Simulation summary

Task: estimate the HSE06 result for YPS$_{4}$ (space group P$\bar{1}$, triclinic).
Answer: calculated single-layer band gap 3.32 eV